{"compound": "CuTlKBr6", "space_group": "No. 1", "method": "r2SCAN+rVV10", "energy above hull [meV/atom]": 44, "cohesive energy [eV/atom]": 2.62, "density [g/cm³]": 4.54, "formation energy with spin-orbit coupling [eV/atom]": -0.802}
{"compound": "GaRh5Sc2B2", "space_group": "No. 127", "method": "r2SCAN", "plasma frequency [eV]": 2.55, "rms Fermi velocity [×10⁵ m/s]": 3.65, "resistivity times mean free path [×10⁻¹⁶ Ω m²]": 29.6, "lowest plasma frequency [eV]": 2.00, "highest plasma frequency [eV]": 3.40, "resistivity times mean free path along best axis [×10⁻¹⁶ Ω m²]": 18.1}
{"compound": "NiSi3P4", "space_group": "I-42m", "method": "r2SCAN + spin-orbit coupling", "remark": "The undoped crystal's own electrons and holes change the coefficient by 10 μV/K or more up to 10¹⁹ per cm³ at 600 K and up to 10²⁰ at 900 K, and the second set's often at heavier doping and lower temperature too. Those values hang on the gap, and on giving electrons and holes the same relaxation time. r2SCAN usually makes a gap too narrow. HSE06 gives these bands a gap of 0.90 eV", "undoped conductivity over relaxation time (a, 300 K) [×10¹⁸ per Ω m s]": 0.00097, "undoped conductivity over relaxation time (a, 600 K) [×10¹⁸ per Ω m s]": 0.19, "undoped conductivity over relaxation time (a, 900 K) [×10¹⁸ per Ω m s]": 1.6, "undoped conductivity over relaxation time (c, 300 K) [×10¹⁸ per Ω m s]": 0.00062, "undoped conductivity over relaxation time (c, 600 K) [×10¹⁸ per Ω m s]": 0.13, "undoped conductivity over relaxation time (c, 900 K) [×10¹⁸ per Ω m s]": 1.0}
{"compound": "La4Rh2I", "space_group": "R-3m", "method": "r2SCAN+rVV10", "colour CIELAB (L*)": 69, "colour CIELAB (a*)": 1, "colour CIELAB (b*)": -1, "colour CIELAB (C*)": 1}
{"compound": "SnHfO3", "space_group": "No. 148", "method": "AMSET without the carriers' screening of phonons (r2SCAN's bands fitted to HSE06's, with spin-orbit coupling)", "mobility of holes at 900 K by AMSET [cm²/(V s)]": 7, "peak power factor with holes at 900 K by AMSET [μW/(cm K²)]": 2.4, "Seebeck coefficient with 10¹⁹ holes per cm³ at 900 K by AMSET [μV/K]": 331, "peak figure of merit with holes at 900 K for an assumed lattice": 0.19, "mobility of holes at 900 K by AMSET along the second-best axis [cm²/(V s)]": 9, "rate at which polar phonons scatter holes in the pure crystal at 900 K [per ps]": 396.5}
{"compound": "Nb7TaGa8Ba16O48", "space_group": "No. 225", "method": "r2SCAN", "formation energy [eV/atom]": -3.0}
{"compound": "C", "space_group": "No. 227", "system": "pair made of Be at a substitutional site and a C vacancy", "method": "HSE06", "net spin moment (charge +1) [μB]": 1, "net spin moment (charge 0) [μB]": 0, "net spin moment (charge -1) [μB]": 1, "net spin moment (charge -2) [μB]": 2}
{"compound": "SeO2", "space_group": "No. 9", "method": "HSE06", "calculated least direct gap [eV]": 4.70, "calculated band gap with spin-orbit coupling [eV]": 4.38}
{"compound": "W3CsBr3Cl4", "space_group": "No. 163", "method": "r2SCAN+U+rVV10", "bulk modulus [GPa]": 15}
{"compound": "InGaS3", "space_group": "P63/mmc", "method": "MACE-MPA-0 (machine-learned potential)", "lowest optical phonon at the zone centre (negative if imaginary) [cm⁻¹]": -106.0}
{"compound": "Ni3Fe (100)", "space_group": "No. 12", "system": "terminated by FeNi over 2 Ni", "method": "r2SCAN", "work function [eV]": 5.0}
{"compound": "Os2GdGeSi", "space_group": "No. 107", "method": "r2SCAN", "magnetisation [T]": 0.97, "spin polarisation at Fermi level [%]": -9}
{"compound": "AlZr4Ge", "space_group": "No. 124", "method": "r2SCAN", "nearest neighbours (Al–Al) [Å]": 2.72, "nearest neighbours (Ge–Ge) [Å]": 2.72, "nearest neighbours (Zr–Ge) [Å]": 2.87}
{"compound": "InCuSe2", "space_group": "No. 166", "system": "+1.5% biaxial strain in the (0001) plane", "method": "MACE-MPA-0 (machine-learned potential)", "energy relative to the unstrained cell [meV/atom]": 3.264, "mean in-plane stress, positive in tension [GPa]": 1.650}
{"compound": "Mn0.75Sc0.25Pd", "space_group": "No. 123", "system": "substitutionally disordered alloy", "method": "r2SCAN", "mixing energy [meV/atom]": 34.3, "interaction parameter [eV per shared site]": 0.366, "density [g/cm³]": 8.52, "volume above Vegard's law [%]": -0.2}
{"compound": "MoNbTi2", "space_group": "No. 12", "method": "r2SCAN", "formation energy [eV/atom]": 0.0}
{"compound": "ZnMoZr6", "space_group": "No. 139", "method": "r2SCAN", "wavelength (dip in reflectance) [nm]": 460, "reflectance (dip in reflectance) [%]": 53}
{"compound": "NaAt·2H2O", "space_group": "No. 2", "method": "r2SCAN+rVV10", "mean electron effective mass [m_e]": 0.34}
{"compound": "Fr2AmBr4", "space_group": "I4/mmm", "method": "r2SCAN+rVV10", "sizes of spin moments (with spin-orbit coupling, Am) [μB]": 6.39, "net spin moment (with spin-orbit coupling) [μB per formula unit]": 6.86}
{"compound": "1L-MgAl2Se4/1L-MoSi2N4", "method": "r2SCAN+rVV10", "binding energy [meV/Å²]": 15.6, "spacing [Å]": 3.37, "interface dipole [eV]": 0.0762}
{"compound": "CdMgO2", "space_group": "No. 8", "system": "N incorporated on the O sublattice, site 2a at 0.31 0 0.46, in the growth that favours it most", "method": "r2SCAN with HSE06 band edges", "formation energy with Fermi level at valence band top (charge +1) [eV]": 2.50, "formation energy with Fermi level at valence band top (charge 0) [eV]": 3.33, "formation energy with Fermi level at valence band top (charge -1) [eV]": 5.44}
{"compound": "LaCu2Ge2", "space_group": "I4/mmm", "method": "rMS-RPBEl", "density of states within about 0.2 eV of the Fermi level [states/eV per atom]": 0.280}
{"compound": "BaMgC2O6", "space_group": "No. 148", "system": "Mg-on-Ba antisite defect, in the growth that favours it most", "method": "r2SCAN with HSE06 band edges", "remark": "further charges may be stable", "formation energy with Fermi level in mid gap [eV]": 2.05}
{"compound": "Mo3WSe8", "space_group": "No. 187", "method": "r2SCAN", "band gap's slope at 300 K (by vibrations at a fixed lattice) [meV/K]": -0.18, "band gap's zero point shift (by vibrations at a fixed lattice) [meV]": -30, "band gap's shift at 300 K (by vibrations at a fixed lattice) [meV]": -66}